Simulation summary

We ran r²SCAN on YMgCuIn (space group F-43m) and found that its real permittivity ε′ at 633 nm is 2.8 and its ε″(633 nm) is 13.
We ran r²SCAN on V6MnNi (space group Pm-3) and found that its real permittivity ε′ at 633 nm is -11 and its ε″(633 nm) is 35.
When Y2MgSe3 (space group I4/mmm) is calculated with r²SCAN, the real permittivity ε′ at 633 nm is 2.0 and the ε″(633 nm) is 6.9.
When ScTaN2 (space group P63/mmc) is calculated with r²SCAN, the real permittivity ε′ at 633 nm is 20 and the ε″(633 nm) is 14.
When Hf5In2C3 (space group R-3m) is calculated with r²SCAN, the real permittivity ε′ at 633 nm is 5.5 and the ε″(633 nm) is 19.
We ran r²SCAN on hexagonal Laves phase MgCo2 and found that its real permittivity ε′ at 633 nm is -8.7 and its ε″(633 nm) is 16.
When BaRhZn2 (space group R3m) is calculated with r²SCAN, the real permittivity ε′ at 633 nm is -5.7 and the ε″(633 nm) is 15.
We ran r²SCAN on Sr2PdPtZn (space group Imm2) and found that its real permittivity ε′ at 633 nm is -1.6 and its ε″(633 nm) is 9.0.
We ran r²SCAN on Mg3Ag4Ge (space group I4/mmm) and found that its real permittivity ε′ at 633 nm is -11 and its ε″(633 nm) is 22.
We ran r²SCAN on MgNi2Si (space group Pnma) and found that its real permittivity ε′ at 633 nm is -4.0 and its ε″(633 nm) is 16.
When V2PdC (space group R-3m) is calculated with r²SCAN, the real permittivity ε′ at 633 nm is -6.7 and the ε″(633 nm) is 24.
When Cs2CuAmCl6 (space group Fm-3m) is calculated with r²SCAN+rVV10, the real permittivity ε′ at 633 nm is 3.1 and the ε″(633 nm) is 0.01.